DFT results

Q: What does HSE06+BSE give for double perovskite Sr2AlTaO6 [Fm-3m] (at 5 GPa)?
A: The exciton binding energy (lowest direct state) is 0.706 eV and the refractive index at 589 nm including excitonic effects is 2.121.

Q: What does r²SCAN+U and HSE06 give for YFeGe2O7 [C2/m]?
A: The ion-clamped dielectric constant is 3.66, the ε$_{ionic}$ is 9.71, the refractive index is 1.91, the n$_{max}$ − n$_{min}$ is 0.058, the reflectance in the transparent region below the gap is 0.098 and the electronic polarisability is 15.3 Å³ per formula unit.

Task: estimate the HSE06 result for nickel cobaltite (NiCo$_2$O$_4$) [P4$_1$22].
Answer: calculated single-spin-channel band gap 3.51 eV

Task: estimate the the RPA on the volume (on r²SCAN's orbitals) result for K2Nb3SbO11 [P1].
Answer: RPA atomic volume 12.45 Å^3/atom

Q: What does r²SCAN + spin-orbit coupling give for electron carriers in Sr$_2$LaTa$_3$O$_{11}$ [Immm]?
A: The 300 K Seebeck coefficient when doped to 1e+18 carriers per cubic centimeter is -589 μV K⁻¹, the 300 K Seebeck coefficient when doped to 1e+19 carriers per cubic centimeter is -393 μV K⁻¹, the 300 K Seebeck coefficient when doped to 1e+20 carriers per cubic centimeter is -214 μV K⁻¹ and the 300 K Seebeck coefficient when doped to 1e+21 carriers per cubic centimeter is -79 μV K⁻¹.

Task: estimate the r²SCAN+U result for MgNi$_2$O$_4$ [Imma].
Answer: volumetric mass density 4.91 g cm⁻³ and E$_{hull}$ (compound itself excluded from the hull) 3 meV atom⁻¹

Q: What does r²SCAN+rVV10 give for a small electron polaron in SrMg$_2$Bi$_2$ [P$\bar{3}$m1] (remark: no self-trapped carrier was found)?
A: The energy gain of the trapped state over the delocalized state is 0.00 eV.

Task: estimate the HSE06 result for a CdSe(110) (F$\bar{4}$3m)/GaSb(110) (F$\bar{4}$3m) heterostructure.
Answer: valence band offset (CdSe relative to GaSb) -1.48 eV

Task: estimate the r2SCAN result for ScB2C2 [Pbam].
Answer: F$_{vib}$(50 K) 118 meV atom⁻¹, F$_{vib}$(100 K) 118 meV atom⁻¹, F$_{vib}$(200 K) 115 meV atom⁻¹, F$_{vib}$(298 K) 107 meV atom⁻¹, F$_{vib}$(600 K) 58 meV atom⁻¹ and F$_{vib}$(1000 K) -54 meV atom⁻¹

Q: What does r²SCAN shifted to the HSE06 gap + spin-orbit coupling give for C$_{26}$H$_{22}$Bi$_2$Br$_6$S$_4$ [P$\bar{1}$]?
A: The zero-frequency electronic refractive index is 2.18, the ion-clamped dielectric constant is 4.74, the refractive index at a wavelength of 589 nm is 2.56, the optical birefringence (λ → ∞) is 0.593, the birefringence at 589 nm is 1.087 and the direct absorption edge (α = 1 μm⁻¹) is 2.21 eV.

Q: What does BEEF-vdW give for La3YLu2Se3S3 [Cm]?
A: The average volume per atom is 24 Å^3/atom.

Q: What does r2SCAN give for BeLi$_2$Cl$_4$ [I$\bar{4}$2m]?
A: The minimum optical phonon frequency ω$_{min}$ at the Γ point (imaginary modes negative) is 76.11 cm-1, the direction-averaged optical dielectric constant is 2.441, the isotropically averaged refractive index n(λ → ∞) is 1.562 and the optical birefringence (extraordinary minus ordinary) is 0.007.

Q: What does r²SCAN+rVV10 give for orthorhombic potassium thioantimonate?
A: The second-order elastic constant C$_{11}$ is 31.9 GPa, the second-order elastic constant C$_{12}$ is 15.6 GPa, the second-order elastic constant C$_{13}$ is 10.2 GPa, the second-order elastic constant C$_{22}$ is 31.1 GPa, the second-order elastic constant C$_{23}$ is 7.2 GPa and the second-order elastic constant C$_{33}$ is 44.6 GPa.

Q: What does r²SCAN shifted to the HSE06 gap give for RbBa$_2$OsO$_5$ [Immm]?
A: The n (E ∥ a, λ = 589 nm) is 2.78, the refractive index n along [010] at λ = 589 nm is 2.13 and the refractive index for 589 nm light polarised parallel to the c-axis is 2.21.

Q: What does r²SCAN+rVV10 give for Ra$_3$PI$_2$ [C2/m]?
A: The electric field gradient V$_{zz}$ at P is 0.31 ×10²¹ V/m² and the quadrupole asymmetry parameter for phosphorus is 0.11.

Q: What does r²SCAN+rVV10 give for Pd$_2$CuSn [P4/mmm]?
A: The average volume per atom is 15 Å^3/atom.

Task: estimate the r2SCAN result for TiTaO$_4$ [I4$_1$md].
Answer: volumetric mass density 7.16 g cm⁻³, E$_{hull}$ (compound itself excluded from the hull) -10 meV atom⁻¹ and crystal binding energy relative to isolated atoms 7.15 eV per atom

Task: estimate the rigid-ion Morse (force field) result for rock-salt calcium oxide [Fm$\bar{3}$m] (-2% (111) biaxial strain).
Answer: E$_{strained}$ − E$_{unstrained}$ 6.443 meV atom⁻¹ and mean biaxial stress (tension positive) -3.885 GPa

Task: estimate the r²SCAN + spin-orbit coupling result for hole-type charge carriers in La$_3$RuI$_3$ [P2$_1$/m] (remark: The undoped crystal's own electrons and holes change the coefficient by 10 μV/K or more up to 10²⁰ per cm³ at 300 K, up to 10²⁰ at 600 K and up to 10²¹ at 900 K, and the second set's often at heavier doping and lower temperature too. Those values hang on the overlap, and on giving electrons and holes the same relaxation time. r2SCAN can close a real gap. HSE06 gives these bands a gap of 0.14 eV).
Answer: peak thermoelectric power factor per relaxation time at 300 K 16 ×10¹⁰ W/(m K² s), peak thermoelectric power factor per relaxation time at 600 K 16 ×10¹⁰ W/(m K² s) and peak thermoelectric power factor per relaxation time at 900 K 13 ×10¹⁰ W/(m K² s)

Task: estimate the PET-OMAD-S (machine-learned potential) result for neutral V$_{Cd}$ (site 1 of 4) in Cd$_4$ZnTe$_5$ [Cm] (pure-element reservoirs, 30-atom supercell).
Answer: E$_f$ 2.2 eV

Q: What does r²SCAN with HSE06 band edges give for interstitial H in BaCa2(CO3)2F2 [Cmcm] (in the growth that favours it most)?
A: The formation energy with the Fermi level at midgap is 1.98 eV.

Q: What does r2SCAN give for rubidium strontium fluoride (RbSrF$_3$) [P4/mbm]?
A: The conduction-band density-of-states effective mass is 0.52 m₀, the effective density of states in the conduction band at 300 K is 9.5e+18 per cm³, the energy separation to the next conduction band is 2.13 eV, the hole effective mass m$_h$* is 10 m₀, the density-of-states mass m$_d$* for holes is 32 m₀ and the N$_v$ at 300 K is 4.5e+21 per cm³.

Q: What does r²SCAN+rVV10 with HSE06 band edges give for Br on S's site in GaS [P-6m2] (site 2i at 2/3 1/3 0.15)?
A: The transition level ε(0/+1) measured from the VBM is 1.67 eV, the transition level ε(0/+1) measured down from the CBM is 0.73 eV, the transition level ε(-1/0) measured from the VBM is 1.86 eV and the transition level ε(-1/0) measured down from the CBM is 0.54 eV.

Q: What does r²SCAN+rVV10 give for C8H13CdCl2N5O4 [P-1]?
A: The Cd 4d orbital occupancy per atom is 10, the Cd 4d-band center vs. VBM (occupied states) is -6.88 eV, the C 2p orbital occupancy per atom is 2.3, the C 2p-band center vs. VBM (occupied states) is -5.99 eV, the O 2p orbital occupancy per atom is 4.7 and the O 2p-band center vs. VBM (occupied states) is -4.21 eV.

Q: What does r²SCAN with hybrid band edges give for the Ga$_{0.8}$Ba$_{0.2}$O$_{1.4}$/InAs interface (remark: a learned potential made the glass; this method failed its lab check)?
A: The conduction band offset (Ga$_{0.8}$Ba$_{0.2}$O$_{1.4}$ relative to InAs) is 1.84 eV and the valence band offset (InAs relative to Ga$_{0.8}$Ba$_{0.2}$O$_{1.4}$) is 3.207 eV.

Task: estimate the r2SCAN result for Cs$_2$Al$_2$O(PO$_4$)$_2$ [P$\bar{1}$].
Answer: heat of formation -2.8 eV per atom

Q: What does r2SCAN give for Ag$_2$NiO$_2$ [C2/m]?
A: The L* value is 65, the color coordinate a* is 0.00, the CIELAB yellow-blue coordinate b* is 3 and the CIELAB chroma C* is 3.

Q: What does r2SCAN give for the (001) Zr$_5$Si$_4$ surface [P4$_1$2$_1$2] (terminated by a half-occupied layer of Zr over Zr and Si)?
A: The average surface energy of the two slab faces is 2.02 J/m² and the mean tensile surface stress averaged over in-plane directions is 1.6 N/m.

Task: estimate the r²SCAN+U result for RbFe$_3$O$_5$ [Fm$\bar{3}$].
Answer: calculated VBM–CBM gap 2.6 eV

Q: What does r2SCAN give for KRh$_2$HgPb$_5$ [I4/mcm]?
A: The volumetric mass density is 9.65 g cm⁻³, the E$_{hull}$ (compound itself excluded from the hull) is 53 meV atom⁻¹, the crystal binding energy relative to isolated atoms is 3.07 eV per atom and the density of states at the Fermi level is 0.42 per eV per atom.

Q: What does HSE12s give for Co$_2$AlSi$_2$ [P$\bar{3}$m1] (+1.5% equibiaxial strain in (10$\bar{1}$0), other strain components zero) (remark: without LO-TO splitting)?
A: The ω$_{max}$(Γ) is 410 cm-1.

Task: estimate the r²SCAN+U result for cubic CdMn$_7$O$_{12}$.
Answer: modulus of rigidity (G) 74.6 GPa, Young's modulus 200 GPa, Poisson's ratio ν 0.34, volumetric mass density 5.68 g cm⁻³, bulk modulus B 204 GPa and elastic anisotropy (universal index) 0.09